DFT results

At the MACE-MPA-0 (machine-learned potential) level, InGaZnO4 [R3m] (-1% biaxial strain in the (11-20) plane) shows a volume per atom of 12 Å³/atom.